At the HSE06 level, ZrSeTe (No. 24) shows a calculated band gap of 1.73 eV.
At the r2SCAN+rVV10 level, NaCmBr4 (No. 2) shows an energy above hull of 23 meV/atom, a cohesive energy of 3.81 eV/atom, a density of 5.49 g/cm³, a net moment of 0.00 μB per formula unit and a formation energy with spin-orbit coupling of -1.930 eV/atom.
According to r2SCAN+U, NiTeO2 (No. 1) has a calculated band gap of 1.73 eV.
At the r2SCAN level, NbBe3 (R-3m) shows a states at the Fermi level per eV per atom of its element (Nb 4d) of 0.70.
At the r2SCAN+rVV10 level, Li3Zr2Ir4Te12 (No. 6) shows an exfoliation energy of 29.5 meV/Å² and an exfoliation energy without the dispersion term of 9.4 meV/Å².
According to r2SCAN, ScBe3P3 (No. 194) has a net moment of 0.00 μB per atom.
At the PET-MAD-S 1.6 (machine-learned potential) level, Ag2Pt2Ga (No. 71) (remark: without LO-TO splitting) shows a top optical phonon of 276 cm⁻¹.
At the r2SCAN level, CsTlZnF6 (No. 74) shows a field gradient Vzz (Zn) of -4.28 ×10²¹ V/m², a field gradient's asymmetry (Zn) of 0.03, a quadrupole coupling size (Zn) of 12.6 MHz and a highest NQR line (Zn) of 3.79 MHz.
According to PBE0, C on O's site next to N on O's site in monoclinic HfO2 (P21/c) (remark: the host may rearrange around C_O–N_O(+5); the host may rearrange around C_O(+6); C_O(+6) may not be converged; a level of C_O–N_O may be missing) has a binding energy (positive if they attract) (C_O(+6) + N_O(-1) → C_O–N_O(+5)) of 3.23 eV.
According to r2SCAN with the coupling to phonons, Ba5YO6 (No. 12) has a Sommerfeld coefficient γ in r2SCAN, with any correction for spin-orbit coupling of 6.42 mJ/(mol K²).
At the r2SCAN level, Hf3Ni2CuAl3 (P-62m) shows a states at the Fermi level of 0.37 per eV per atom.
At the r2SCAN level, AgRuO4 (No. 88) shows a mean phonon frequency of 317 cm-1, a Debye temperature of the mean phonon frequency of 609 K, a widest phonon gap of 339 cm-1, a zero point energy of 59.0 meV/atom and an isochoric specific heat at 298 K of 0.434 J/(g K).